First-principles data

compound & symmetry & system & theory & remark & result \\
\hline
I$_2$O$_5$ & P2$_1$/c, no. 14 & - & r2SCAN+rVV10 & - & calculated minimum vertical band gap in the presence of SOC 3.17 eV \\
76.2SiO$_2$–18CaO–5.8Y$_2$O$_3$ glass (mol%) & - & - & r2SCAN+rVV10 & a learned potential made the glass & minimum thermal conductivity at room temperature (Cahill-Pohl model) 1.0 W/(m·K); Cahill-Pohl minimum thermal conductivity at high temperature 1.1 W/(m·K); longitudinal speed of sound 5.61 km/s; transverse acoustic velocity 3.19 km/s \\
AgTe2Cl & P21/c & - & r2SCAN+rVV10 & - & EFG V$_{zz}$ (Ag) -1.36 ×10²¹ V/m²; silver electric field gradient (EFG) asymmetry parameter 0.68; EFG V$_{zz}$ (Cl) -6.40 ×10²¹ V/m²; chlorine electric field gradient (EFG) asymmetry parameter 0.45; Cl NQCC (absolute value) 12.6 MHz; frequency of the uppermost Cl NQR line 6.53 MHz \\
lanthanum nickel silver antimonide La$_2$Ni$_3$AgSb$_4$ & P$\bar{4}$m2, no. 115 & - & r²SCAN & - & interband part of Im ε(ω) at a photon energy of 0.5 eV 58; interband part of Im ε(ω) at a photon energy of 0.75 eV 41; interband part of Im ε(ω) at a photon energy of 1 eV 21; interband part of Im ε(ω) at a photon energy of 1.25 eV 17; interband part of Im ε(ω) at a photon energy of 1.5 eV 20; interband part of Im ε(ω) at a photon energy of 2 eV 18 \\
iron chromium fluoride FeCrF$_5$ & P$\bar{1}$, no. 2 & - & r2SCAN+U & - & average volume per atom 12.7 Å^3/atom \\
cubic AsB & - & substitutional silicon on the boron site paired with a boron vacancy defect (SiB–VB) & HSE & - & (+1/0) donor level above the valence band 0.12 eV; (+1/0) donor level below the conduction band 1.71 eV; (0/−1) acceptor level above the valence band 0.83 eV; (0/−1) acceptor level below the conduction band 1.00 eV; (−1/−2) double acceptor level above the valence band 1.15 eV; (−1/−2) double acceptor level below the conduction band 0.68 eV \\
LiAgO & Cmmm & - & r2SCAN-L & doubtful: the cell and its end members may not have kept one structure & mixing enthalpy with respect to P42/mnm Li$_2$O and P42/mnm Ag$_2$O -24.39 meV/atom \\
Sc$_8$RuSn$_2$ intermetallic & Immm, no. 71 & - & r²SCAN & metallic, and in good metals electrons carry most of the heat & ratio of bulk to shear moduli (K/G) 1.80; longitudinal wave velocity 5.22 km/s; transverse speed of sound 2.95 km/s; Debye sound velocity v$_D$ 3.28 km/s; Debye temperature T$_D$ 347 K; theoretical minimum κ$_L$ 0.78 W/(m·K) \\
barium rhodium gold antimonide BaRhAuSb$_2$ & P4/nmm, no. 129 & - & r2SCAN+rVV10 & - & interband part of Im ε(ω) at a photon energy of 3 eV 7.9; interband part of Im ε(ω) at a photon energy of 5 eV 8.5 \\
MgMn$_5$O$_{24}$P$_6$Ti & P1, no. 1 & - & r2SCAN+U & - & distance to the convex hull 82 meV/atom; calculated density 3.28 g/cc \\
GdY2As3 & P-3m1 & - & r²SCAN & - & average volume per atom 25.0 Å^3/atom \\
Cs2MoOF5 & I4mm & - & optB88-vdW & - & min. optical phonon freq. at Γ (imag. as negative) 67.23 1/cm \\
La6SbAs3Se2 & C2 & - & r²SCAN & - & mean La-site bond distance (CN = 6) 3.116 angstrom \\
MgAuZn & Imma & - & PET-OMat-S (machine-learned potential) & - & G$_{VRH}$ 38.84 GPa; aggregate Young's modulus Y (VRH) 101.4 GPa; isotropic Poisson ratio (VRH) 0.305; longitudinal sound speed in the polycrystalline material 3.942 km/s; transverse acoustic velocity v$_T$ in polycrystalline form 2.089 km/s; Debye temperature from elastic wave velocities 266.1 K \\
Ti$_3$CoZn intermetallic & P2$_1$/m, no. 11 & - & r²SCAN & - & maximum sphere-projected spin moment 0.64 μB \\
LaRh$_3$ intermetallic & R$\bar{3}$m, no. 166 & (0001) surface plane, terminated by Rh over La & r²SCAN & - & electron work function 3.02 eV \\